monoclinic Sr2GeO4 (001) surface [P21/c]
functional: r2SCAN
surface energy: 0.83 J m⁻²

triclinic MnYbF6 [P-1]
functional: HSE06
calculated band gap: 3.32 eV